Calculated properties

Formula, Symmetry, Case, Theory, Remark, Formation energy with Fermi level in mid gap [eV]
Cu2SiS3, Cmc21, "interstitial Si, in the growth that favours it most", r2SCAN with HSE06 band edges, -, 3.36
ordered Mg0.8Cd0.2S, I-4m2, "Mg vacancy, at (0, 0, 0.4), Wyckoff 4e, for the growth condition that minimizes the defect's E_f", r2SCAN with HSE06 band edges, further charges may be stable, 2.03
Na3AgO2, Ibam, "Ag self-interstitial, growth conditions giving the lowest defect formation energy", r2SCAN with HSE06 band edges, further charges may be stable, 3.21
Sr5Ti2N6, C2/c, "Co-for-Ti substitution, growth conditions giving the lowest defect formation energy", r2SCAN with HSE06 band edges, further charges may be stable, 1.05
BaAl4O7, Pmn2_1, "H interstitial defect, growth conditions giving the lowest defect formation energy", r2SCAN with HSE06 band edges, further charges may be stable, 0.55
BaPdTe, I41md, "Ba vacancy, in the growth that favours it most", r2SCAN+rVV10 with HSE06 band edges, further charges may be stable, 1.09
K4BeP2, R-3m, "Li on Be's site, in the growth that favours it most", r2SCAN+rVV10 with HSE06 band edges, further charges may be stable, 0.88
B3 MgTe, -, "Sc-for-Mg substitution, growth conditions giving the lowest defect formation energy", r2SCAN+rVV10 with HSE06 band edges, -, 0.59